Within r²SCAN, willemite-II Si<sub>3</sub>N<sub>4</sub> is found to have a cell volume of 267.4 Å³ and a number of formula units Z of 4.
tetragonal Rh<sub>4</sub>Ni<sub>2</sub>In<sub>2</sub>BC in I4/mmm was studied in HSE06, where its cell volume V equals 257.6 Å³ and its number of atoms in the cell equals 20.